Q: What does r2SCAN + spin-orbit coupling give for free holes in chalcopyrite CuInSe2 (I-42d) (remark: The undoped crystal's own electrons and holes change the coefficient by 10 μV/K or more up to 10¹⁹ per cm³ at 300 K, up to 10²⁰ at 600 K and up to 10²⁰ at 900 K, and the second set's often at heavier doping and lower temperature too. Those values, of which some even have their sign reversed, hang on the gap, and on giving electrons and holes the same relaxation time. r2SCAN can close a real gap)?
A: The highest power factor normalised by the relaxation time at room temperature is 14 ×10¹⁰ W/(m K² s), the highest power factor normalised by the relaxation time at 600 K is 41 ×10¹⁰ W/(m K² s) and the highest power factor normalised by the relaxation time at 900 K is 64 ×10¹⁰ W/(m K² s).

Task: estimate the r²SCAN result for TlCu2S2 (I4/mmm).
Answer: electric field gradient (EFG) V_zz at sulfur nuclei -3.12 ×10²¹ V/m², EFG asymmetry parameter η at the S site 0.00, magnitude of the S quadrupole coupling constant 5.23 MHz and highest ν_NQR(S) 2.62 MHz

Q: What does r²SCAN give for amorphous 46Ta2O5-54SiO2 (mol%) (remark: a learned potential made the glass)?
A: The static relative permittivity is 11.593.

Task: estimate the r2SCANh result for BeCu2I4 (I-42m).
Answer: computed energy gap 3.56 eV

Q: What does r²SCAN give for TbErW2N6 (C2/c) (remark: 4f levels left out)?
A: The computed energy gap is 2.70 eV.

Q: What does r²SCAN give for amorphous Hf0.69Sr0.23Zr0.08O1.222N0.365 (remark: a learned potential made the glass)?
A: The static relative permittivity is 19.374.

Q: What does r²SCAN give for Ca4CrCo2C5 (C2/m)?
A: The average Bader charge of Ca is 1.43 e, the average Bader charge of Cr is 0.55 e, the average Bader charge of Co is -0.39 e and the average Bader charge of C is -1.10 e.

Q: What does MACE-MPA-0 (machine-learned potential) give for NaGeSb (P63mc)?
A: The ΔE_f is -0.19 eV atom⁻¹.

Q: What does r2SCAN+rVV10 give for Sr2AgP (R-3m)?
A: The shear modulus μ is 17.5 GPa, the Young modulus is 43.9 GPa, the Poisson's ratio σ is 0.25, the ρ is 4.04 g/cm³, the hydrostatic bulk modulus is 28.8 GPa and the universal anisotropy index A^U is 1.1.

Task: estimate the HISS+SOC result for dolomite-type SrMgC2O6 (+2% biaxial strain in the (0001) plane, other dimensions held).
Answer: computed energy gap 8.08 eV

Task: estimate the HSE06 + spin-orbit coupling result for free holes in WMo2Te6 (P3m1).
Answer: thermoelectric power (TEP) at 900 K with doping of 1e+18 per cubic centimetre 329 μV/K, thermoelectric power (TEP) at 900 K with doping of 1e+19 per cubic centimetre 314 μV/K, thermoelectric power (TEP) at 900 K with doping of 1e+20 per cubic centimetre 148 μV/K and thermoelectric power (TEP) at 900 K with doping of 1e+21 per cubic centimetre 109 μV/K

Q: What does r2SCAN+U give for CsVO(PO4) (P212121)?
A: The C11 is 39.6 GPa, the C12 is 17.9 GPa, the C13 is 12.2 GPa, the C22 is 44.6 GPa, the C23 is 32.1 GPa and the C33 is 55.1 GPa.

Q: What does r2SCAN with HSE06 band edges give for a thallium vacancy in KTlO2 (R-3m) (in the growth that favours it most)?
A: The ΔE_f(q = +3) with the Fermi energy at the VBM is 2.56 eV, the ΔE_f(q = +2) with the Fermi energy at the VBM is 2.20 eV, the ΔE_f(q = +1) with the Fermi energy at the VBM is 3.09 eV, the ΔE_f(q = -2) with the Fermi energy at the VBM is 7.77 eV and the ΔE_f(q = -3) with the Fermi energy at the VBM is 9.27 eV.

Q: What does r²SCAN give for ZnAs (P-1)?
A: The C45 is -7.2 GPa, the C46 is 0.8 GPa and the C56 is 4.9 GPa.

Q: What does r²SCAN give for Ca5In2As (I4/mcm)?
A: The number of electrons outside the atoms per formula unit is 0.38.

Task: estimate the r²SCAN result for GaTaO4 (C2/m).
Answer: C44 58.8 GPa, C55 52.6 GPa, C66 47.8 GPa, C15 9.5 GPa, C25 -9.8 GPa and C35 -6.8 GPa